Simulation summary

Calculations on SiSe2 (Cmc21) with r2SCAN+rVV10 yield an electric field gradient Vzz at Si of -0.62 ×10²¹ V/m² and an EFG asymmetry parameter η at the Si site of 0.21.
Calculations on tetragonal NiAgAl₂ (P4/mmm) with DFT-r2SCAN yield an electric field gradient Vzz at Al of 0.78 ×10²¹ V/m², an EFG asymmetry parameter η at the Al site of 0.00, an absolute value of the nuclear quadrupole coupling constant of aluminum of 2.75 MHz and a highest Al NQR frequency of 0.824 MHz.
With r2SCAN+U, we obtain for tetragonal bismuth cobaltite an electric field gradient Vzz at Bi of -33.0 ×10²¹ V/m², an EFG asymmetry parameter η at the Bi site of 0.00, an absolute value of the nuclear quadrupole coupling constant of bismuth of 336 MHz, a highest Bi NQR frequency of 56.1 MHz, an electric field gradient Vzz at Co of 14.6 ×10²¹ V/m² and an EFG asymmetry parameter η at the Co site of 0.00.
With DFT-r2SCAN, we obtain for tetragonal Pd₄Pt₅Al₄ (I4/m) an electric field gradient Vzz at Pd of 2.92 ×10²¹ V/m², an EFG asymmetry parameter η at the Pd site of 0.50, an absolute value of the nuclear quadrupole coupling constant of palladium of 46.6 MHz, a highest Pd NQR frequency of 13.4 MHz, an electric field gradient Vzz at Al of 1.32 ×10²¹ V/m² and an EFG asymmetry parameter η at the Al site of 0.40.